{"compound": "trigonal Li5In4", "space_group": "P-3m1", "method": "r2SCAN meta-GGA", "imaginary part of the interband dielectric function at 0.5 eV": 23, "imaginary part of the interband dielectric function at 0.75 eV": 9.0, "imaginary part of the interband dielectric function at 1 eV": 9.0, "imaginary part of the interband dielectric function at 1.25 eV": 20, "imaginary part of the interband dielectric function at 1.5 eV": 17, "imaginary part of the interband dielectric function at 2 eV": 27}
{"compound": "FeTiTaO6", "space_group": "P42nm", "method": "HSE06, on the structure from r²SCAN+U", "ion-clamped dielectric constant": 5.55}
{"compound": "D03 Fe3Si(110)/cubic SiGe(110)", "method": "r²SCAN+rVV10", "minimum distance across the interface d_min [Å]": 2.28, "interface dipole potential [eV]": 0.189}
{"compound": "orthorhombic ZrRuP2", "space_group": "Pmn2_1", "method": "r²SCAN+rVV10", "volume [Å³/atom]": 16.1}
{"compound": "PbCdUO6", "space_group": "Pmma", "system": "(001) surface", "method": "r2SCAN meta-GGA", "surface ionization potential (IP) [eV]": 7.05}
{"compound": "InSb(P2O7)2", "space_group": "Pna21", "method": "r2SCAN meta-GGA", "volumetric mass density [g/cm3]": 3.78, "energy relative to competing phases [meV per atom]": -3, "cohesive energy [eV per atom]": 5.08}
{"compound": "tetragonal V5S4", "space_group": "I4/m", "method": "PET-OMat-S (machine-learned potential)", "remark": "without LO-TO splitting", "highest-frequency Γ mode without LO–TO splitting [cm⁻¹]": 399}
{"compound": "cubic Mg5Pd10Si16", "space_group": "F-43m", "method": "r²SCAN+SOC", "remark": "The undoped crystal's own electrons and holes change the coefficient by 10 μV/K or more up to 10²¹ per cm³ at 300 K, up to 10²¹ at 600 K and up to 10²¹ at 900 K, and the second set's often at heavier doping and lower temperature too. Those values, of which some even have their sign reversed, hang on the overlap, and on giving electrons and holes the same relaxation time. HSE06 gives these bands no gap", "σ/τ at zero doping and T = 300 K [×10¹⁸ per Ω m s]": 32, "σ/τ at zero doping and T = 600 K [×10¹⁸ per Ω m s]": 38, "σ/τ at zero doping and T = 900 K [×10¹⁸ per Ω m s]": 42}
{"compound": "tetragonal Cd2SnSiP4", "space_group": "I-4", "system": "point defect Al_Sn", "method": "HSE06 hybrid DFT", "remark": "further charges may be stable", "(+/-) thermodynamic transition level above the valence band edge [eV]": 0.13, "(+/-) thermodynamic transition level below the conduction band edge [eV]": 1.82}
{"compound": "Cu6AlO8Cl", "space_group": "R-3m", "method": "r2SCAN meta-GGA", "average QTAIM atomic volume of Cu [Å3]": 10.1, "average QTAIM atomic volume of Al [Å3]": 3.7, "average QTAIM atomic volume of Cl [Å3]": 26.5, "average QTAIM atomic volume of O [Å3]": 11.0}
{"compound": "monoclinic Pb6S2TeSe3", "space_group": "C2", "method": "DFT (PBEsol)", "remark": "doubtful: the gap is so narrow that the bands may be inverted", "electron effective mass [m_0]": 0.11}
{"compound": "tetragonal Ti2MoZn3", "space_group": "P4/mmm", "method": "AM05", "near-Fermi-level density of states (DOS, window half-width ≈ 0.2 eV) [states/eV per atom]": 0.842}
{"compound": "VTe4", "space_group": "P4/nbm", "method": "r²SCAN+rVV10", "Fermi-level density of states g(EF) in the presence of SOC [per eV per atom]": 0.20}
{"compound": "tetragonal Sr2CaSbN", "space_group": "P4/mmm", "method": "HSE06 hybrid DFT", "calculated smallest direct gap [eV]": 0.80, "calculated band-gap energy (incl. SOC) [eV]": 0.69, "calculated min. direct gap (incl. SOC) [eV]": 0.69}
{"compound": "Ni8In2P", "space_group": "P4/mmm", "method": "r2SCAN meta-GGA", "DOS(EF) [per eV per atom]": 0.52}
{"compound": "rhombohedral CaSi(BO3)2", "space_group": "R-3", "system": "point defect Ge_B", "method": "r²SCAN with HSE06 band edges", "(+/-) thermodynamic transition level above the valence band edge [eV]": 4.99, "(+/-) thermodynamic transition level below the conduction band edge [eV]": 2.86}